According to HSE06, AgAl3As2Se2 [P-4m2] has a unit-cell volume of 190.7 Å³ and a number of atoms in the cell of 8.

According to PBE+D3(BJ), CaMgCl4 [C2/m] has a volume of the unit cell (Z = 2) of 298.2 Å³.

At the optB88-vdW level, Hf3TaS6Te2 [C2/m] shows a unit-cell volume (24 atoms) of 578.5 Å³ and a volume per atom of 24.10 Å³.

At the PET-OMAD-S (machine-learned potential) level, Hg4Te3Se [P-43m] shows a conventional cell volume of 265.4 Å³ and a number of formula units Z of 1.

At the PET-OMat-S (machine-learned potential) level, WMoCo6 [P-6m2] shows a unit-cell volume of 91.82 Å³ and a number of formula units Z of 1.

According to LDA, B11 TiAu has a unit cell volume of 64.41 Å³, a number of formula units Z of 2 and a volume per atom of 16.10 Å³.

According to r²SCAN, Ti6Co16Si7 [R-3m] has a volume of the conventional unit cell (hexagonal axes, Z = 3) of 1002 Å³.

At the r²SCAN level, LiCu7O4 [C2/m] shows a unit cell volume (24 atoms) of 303.1 Å³ and a volume per atom of 12.63 Å³.